Simulation summary

| formula | space group | system | functional | result |
|---|---|---|---|---|
| YC6 | Pm-3m, #221 | same cell size and shape as YB6 | r²SCAN | N(E) within ~0.2 eV of E_F 0.289 states/eV per atom |
| MoVN2 | P-6m2, #187 | - | LDA | N(E) within ~0.2 eV of E_F 0.384 states/eV per atom; ⟨v_F⟩ 3.804 10⁵ m/s |
| CoCuAl2 | Fm-3m | on the lattice of RhCuAl2 | PBE | N(E) within ~0.2 eV of E_F 0.574 states/eV per atom; ⟨v_F⟩ 5.061 10⁵ m/s; spin polarisation of the electronic states near the Fermi level -26.68 %; highest spin magnetic moment among all atomic sites 0.390 μ_B |
| ordered Zr0.25Ti0.75N | Pm-3m, #221 | - | PBEsol | N(E) within ~0.2 eV of E_F 0.412 states/eV per atom |